In2 Rh3 Y1 (#164) by r2SCAN → cell volume V (6 atoms) 104.8 Å³
Er1 I6 K2 Rb1 (#146) by r²SCAN0 → cell volume (hexagonal axes, Z = 3) 1467 Å³
Y2Ru3Si3 (P4/nmm) by r2SCAN → unit-cell volume (16 atoms) 279.8 Å³, volume per atom 17.49 Å³
SrCaSn2O6 (Imm2) by HSE06 → unit-cell volume (20 atoms) 257.9 Å³